r2SCAN+U gives RbMo(SO₄)₂ [P3̄] a mean net atomic charge of Rb from Bader analysis of 0.92 e, a mean net atomic charge of Mo from Bader analysis of 2.15 e, a mean net atomic charge of S from Bader analysis of 4.10 e and a mean net atomic charge of O from Bader analysis of -1.41 e.
r2SCAN predicts that LiAl(CN₂)₂ [Pbcn] has a bulk modulus K of 105 GPa.
r2SCAN gives YHf₂TaO₈ [I4̄m2] (on the lattice of YGe2TaO8) a computed minimum direct energy gap of 3.989 eV.
r2SCAN gives ZrTa₂C₂ [Immm] an interband imaginary permittivity ε″ at 0.5 eV of 36, an interband imaginary permittivity ε″ at 0.75 eV of 22, an interband imaginary permittivity ε″ at 1 eV of 21, an interband imaginary permittivity ε″ at 1.25 eV of 20, an interband imaginary permittivity ε″ at 1.5 eV of 17 and an interband imaginary permittivity ε″ at 2 eV of 16.
r2SCAN+U predicts that LiMoO₂ [C2/m] has a μ0M of 0.00 T and an energy change from FM to the most stable non-FM ordering of -229 meV per magnetic atom.
r2SCAN+rVV10 gives Pt₃AuBi₈ [R3̄] a plasma energy ħω_p of 3.76 eV, an rms electron group velocity at EF of 6.36 ×10⁵ m/s, a figure of merit ρ0λ of 23.8 ×10⁻¹⁶ Ω m², a minimum plasma energy ħω_p of 3.73 eV, a largest principal value of ωp of 3.81 eV and a figure of merit ρλ along the optimal transport axis of 23.6 ×10⁻¹⁶ Ω m².
HSE06 gives Li₅ThP₃ [Cmcm] a computed minimum direct band gap of 0.69 eV, a computed energy gap including spin-orbit interaction of 0.64 eV and a computed SOC-corrected minimum direct gap of 0.69 eV.
HSE06 predicts that Pt5AgSi [P4/mmm] has an elastic stiffness constant C33 of 285.0 GPa, an elastic stiffness constant C44 of 66.82 GPa, a ν (Hill average) of 0.360, a polycrystalline longitudinal sound velocity of 4.231 km/s, an aggregate shear-wave velocity VS of 1.977 km/s and a θD from the mean sound velocity of 265.5 K.
HSE06+D3 gives C₈H₄N₂Se₂ [P2₁/c] (at 1 GPa) a cell volume per atom of 11.9 Å³ per atom.
r2SCAN shifted to the HSE06 gap gives Eu2InSbO7 [Imma] a refractive index na at 589 nm of 2.08, a b-axis refractive index at 589 nm of 2.07 and an index of refraction along c at a wavelength of 589 nm of 2.08.
r2SCAN predicts that NiPdGaAl [P4mm] has a Fermi-level DOS projected onto Ni 3d orbitals (per eV per Ni atom) of 0.44, a Fermi-level DOS projected onto Pd 4d orbitals (per eV per Pd atom) of 0.21, a Fermi-level DOS projected onto Ga 4s orbitals (per eV per Ga atom) of 0.057, a Fermi-level DOS projected onto Ga 4p orbitals (per eV per Ga atom) of 0.26 and a Fermi-level DOS projected onto Al 3p orbitals (per eV per Al atom) of 0.24.
PBEsol predicts that NaHf₂N₃ [P3̄m1] has a computed minimum direct band gap of 2.54 eV and a computed energy gap including spin-orbit interaction of 1.80 eV.
r2SCAN with spin–orbit coupling predicts that polonium dioxide [Fm3̄m] has a r²SCAN bandgap including SOC of 1.33 eV.
r2SCAN gives a (100) slab of Hf₂Nb₉Tc [C2/m] a work function of 4.50 eV.
r2SCAN gives Ca2Ir2ZnAl3 [Cm] a lightness in the CIE L*a*b* color space of 78, a CIE a* of 3, a CIE 1976 b* coordinate of 7 and a CIELAB chroma of 8.
r2SCAN predicts that LiAc2PtO6 [P21/c] has a resistivity × MFP, worst axis of 52.2 ×10⁻¹⁶ Ω m² and a transport spin polarization of -100 %.
HSE06+D3(BJ) predicts that In₂Ga₂Te₃Se₃ [Cm] has a highest zone-center phonon frequency of the computed cell of 265.6 cm⁻¹ and an energy relative to the composition-weighted average of InGaSe₃ and InGaTe₃ in their Cmc21 forms of 26.11 meV per atom.
r2SCAN+rVV10 gives 1L-α-In₂Se₃ (octahedral In down) supported on Pt(111) (remark: the sheet didn't stay whole) a rigid work of separation of 1.66 J/m^2, an interlayer distance of 2.40 Å, a work function Φ of the contact of 5.85 eV and a ΔE_vac on adding the sheet of -1.72 eV.
r2SCAN gives the 119Sn Mössbauer spectrum of La2Pd5Sn [I4mm] a Sn IS vs. CaSnO₃ or SnO₂ of 1.71 mm/s, a quadrupole splitting (QS) at the Sn site of -0.46 mm/s, a tin electric field gradient (Vzz) of 5.52 ×10²¹ V/m² and a (Vxx − Vyy)/Vzz at the Sn site of 0.00.
r2SCAN+rVV10 predicts that Pr₂O₂Se(0001) [P3̄m1] covered by HfB₂(0001) [P6/mmm] (remark: this method failed a lab check: work of separation) has an interfacial work of separation of 2.30 J/m^2.
r2SCAN gives KPuVO₅ [C2/c] an effective density of states at the valence band edge at 300 K of 9.4e+20 cm^-3, a valence-band separation Ev1 − Ev2 within the VBM spin channel of 0.23 eV and an absolute energy difference between the majority- and minority-spin VBMs of 1.75 eV.
r2SCAN gives CaAl₂Si₆O₁₆ [P1] a distance between the nearest silicon and oxygen atoms of 1.57 Å, a distance between the nearest aluminum and oxygen atoms of 1.68 Å and a distance between the nearest calcium and oxygen atoms of 2.28 Å.
r2SCAN gives Ni₃Bi₂S₂ [C2/m] a sulfur electric field gradient (Vzz) of -1.96 ×10²¹ V/m², a (Vxx − Vyy)/Vzz at the S site of 0.59, an absolute value of the nuclear quadrupole coupling constant of sulfur of 3.29 MHz and a maximum sulfur nuclear quadrupole resonance (NQR) frequency of 1.74 MHz.
r2SCAN predicts that Ca₄P₂Se [R3̄m] has a mass density of 2.60 g/cm^3, a formation energy ΔEcp relative to the most competing phases of 155 meV per atom and an E_coh of 3.98 eV per atom.
r2SCAN predicts that Mn₂Pd₄SnSb [R3̄m] has a N(E) within ~0.4 eV of EF of 0.388 states/eV per atom, a degree of spin polarisation around EF of -6.89 % and a maximum local spin moment of 4.313 μ_B.
LDA predicts that BaPbCa₂Te₄ [P4/mmm] has a computed electronic band gap of 1.17 eV.
r2SCAN gives Rb3YF6 [I4/mmm] a mh* (ab plane) of 1.3 m₀.
r2SCAN+rVV10 predicts that WMoTe4 [P-6m2] has a mh* (ab plane) of 0.78 m₀ and an effective mass of holes in the c direction of 2.2 m₀.
r2SCAN gives Pd₃S₄ [Fd3̄m] a bulk modulus K of 114 GPa.
r2SCAN+rVV10 with HSE06 band edges gives Si on Al's site in InAlSb2 [R3m] (in the growth that favours it most) a ΔHf (EF = E_VBM + Eg/2) of 1.05 eV.
r2SCAN with HSE06 band edges gives samarium at the aluminum position in sillimanite (Al₂SiO₅) (crystallographic site 4c, frac. coords. [0.15, 0.25, 0.36]) a ZPL energy for electron capture by the +1 charge state of 5.59 eV, a Franck–Condon shift for electron capture at charge +1 of 1.84 eV, a mean energy of the phonons coupled to electron capture by a center of charge +1 of 65 meV, a classical activation energy for non-radiative electron capture by a centre of charge +1 of 1.91 eV, a PL peak position for radiative electron capture by the +1 charge state of 3.75 eV and an emission bandwidth at 300 K for electron capture by a center of charge +1 of 0.88 eV.
r2SCAN predicts that Sc6NiRu2 [Fmmm] has a formation energy of -0.41 eV per atom.